First-principles data

CaTiRuO6 (P-3); r2SCAN; plasma energy 0.62 eV; square root of the mean-square Fermi velocity 0.63 ×10⁵ m/s; bulk resistivity × electron mean free path 88.0 ×10⁻¹⁶ Ω m²; minimum unscreened plasma frequency 0.60 eV; largest intraband plasma frequency 0.63 eV; product of resistivity and electron mean free path along the most favourable axis 83.5 ×10⁻¹⁶ Ω m²
PdNi2Mo (P4/mmm); r2SCAN; computed band-gap energy 0.0 eV
MnVCaP2 (I-4m2); PBEsol; enthalpy of formation -0.8 eV per atom
Cd2B2O5 (P-1), B vacancy, site 2i at 0.32 0.87 0.18; r2SCAN with HSE06 band edges; zero-phonon line (ZPL) for hole capture at q = -1 2.31 eV; lattice reorganization energy λ (h⁺ capture, initial q = -1) 1.17 eV; classical activation barrier to radiationless hole capture at a centre of charge -1 0.28 eV; peak emission energy E_em for hole capture at charge -1 (if radiative) 1.14 eV
MoTl3Li2F9 (P-3m1); r2SCAN+U; size of the spin moment per molybdenum atom with spin-orbit interaction included 1.12 Bohr magnetons; total spin magnetic moment with spin-orbit coupling 2.00 μB per formula unit
VSn2RbBr8 (P-1); HSE06; computed band-gap energy 1.8 eV
PtNi3 (I4/mmm); r2SCAN; pressure coefficient of the highest-frequency mode 2.8 cm-1/GPa; mode Grüneisen parameter of the highest-frequency phonon 2.38; minimum mode Grüneisen parameter γ_min (ω ≥ 50 cm-1) 2.1; bulk modulus 225 GPa
Zn2NiZr (Pmmn); r2SCAN; 4d-projected local density of states at the Fermi level per eV per zirconium atom 1.08; 3d-projected local density of states at the Fermi level per eV per nickel atom 0.40; 3d-projected local density of states at the Fermi level per eV per zinc atom 0.012
ScTi2Se4 (C2/m); r2SCAN; maximum local spin magnetic moment μ_spin within a sphere 0.99 Bohr magnetons
Sr3SiO(001) (Pnma) covered by InP(110) (F-43m), coincidence cell 2; r2SCAN+rVV10; work of separation 1.33 J/m^2; shortest interfacial contact distance 2.54 Å
GaN0.933P0.067 (P6_3mc), randomly mixed alloy; r2SCAN; mixing enthalpy ΔH_mix 62.8 meV atom⁻¹; mixing enthalpy interaction parameter 2.018 eV per shared site; D_calc 5.94 g/cm3; deviation from Vegard's law, (V − V_Vegard)/V_Vegard 0.0 %
orthorhombic LaInO3 (Pnma); r2SCAN; frequency of the strongest Raman-active phonon 383 cm-1; integrated intensity of the strongest Raman line as a percentage of the total 14; Raman scattering efficiency S of the strongest mode 53 ×10⁻⁹ per cm per sr; Raman efficiency summed over all modes 380 ×10⁻⁹ per cm per sr; average ion-clamped dielectric constant 4.48
C17H13NO4 (P2_1); r2SCAN+rVV10; closest H–O contact distance 1.06 Å; closest H–N contact distance 1.07 Å; closest C–H contact distance 1.08 Å; closest C–O contact distance 1.23 Å; closest C–N contact distance 1.31 Å; shortest C–C distance 1.34 Å
amorphous Ge26Te67Se7; r2SCAN with HSE06's shift (remark: a learned potential made the glass; this method failed a lab check: Tauc gap, between like materials); computed optical gap E_opt from Tauc extrapolation 0.620 eV
In2Ir2RhY3Ge (Amm2); r2SCAN; real part of the dielectric function at 633 nm -0.33; Im(ε) at 633 nm 15
GaPd8 (I4/mmm); r2SCAN; σ_abs/V for a small spherical nanoparticle in water at λ = 400–700 nm 18 μm²/μm³; σ_abs/V for a small spherical nanoparticle in water at λ = 700–1350 nm 3.4 μm²/μm³
SrRh2(P2O7)2 (P-1); r2SCAN; stiffness matrix element C24 17.7 GPa; stiffness matrix element C25 17.7 GPa; stiffness matrix element C26 -16.5 GPa; stiffness matrix element C34 -7.8 GPa; stiffness matrix element C35 -4.1 GPa; stiffness matrix element C36 -17.5 GPa
Y3InN4 (R-3m); HSE06; computed smallest direct gap 2.45 eV
LiGdPtSn (F-43m); r2SCAN; formation energy relative to the convex hull 0.0 meV atom⁻¹; crystal binding energy relative to isolated atoms 4.58 eV per atom; D_calc 10.35 g/cm3; formation energy with SOC -0.937 eV per atom
AlFeCoSe4 (P4_122); r2SCAN; formation energy relative to the convex hull 49 meV atom⁻¹; crystal binding energy relative to isolated atoms 3.85 eV per atom; D_calc 5.53 g/cm3
Au6ZnSn2 (Cmmm); r2SCAN; σ_abs/V for a small spherical nanoparticle in water at λ = 400–700 nm 14 μm²/μm³; σ_abs/V for a small spherical nanoparticle in water at λ = 700–1350 nm 2.2 μm²/μm³
Zn4P6N12S (I-43m), As-for-S substitution; r2SCAN with HSE06 band edges; (2+/+) thermodynamic transition level above the valence band edge 0.24 eV; (2+/+) thermodynamic transition level below the conduction band edge 5.58 eV; (+/0) thermodynamic transition level above the valence band edge 0.94 eV; (+/0) thermodynamic transition level below the conduction band edge 4.89 eV; (0/-) thermodynamic transition level above the valence band edge 1.73 eV; (0/-) thermodynamic transition level below the conduction band edge 4.10 eV
In6Se5S (P3m1); r2SCAN+D3(BJ); lattice parameter a 3.999 Å; unit-cell parameter c 25.12 Å
ZnRhHf2 (P4/mmm); r2SCAN; electronic DOS at the Fermi energy 0.59 per eV per atom